Simulation summary

We ran r2SCAN, quasi-harmonic to first order, at constant pressure, with the electrons' part, if any on Ga2Pt3Dy (#194) and found that its CP (r²SCAN, T = 300 K) is 149.4 J/(mol K).
When Ru3TmB2 (#191) is calculated with r2SCAN, quasi-harmonic to first order, at constant pressure, with the electrons' part, if any, the CP (r²SCAN, T = 300 K) is 132.6 J/(mol K).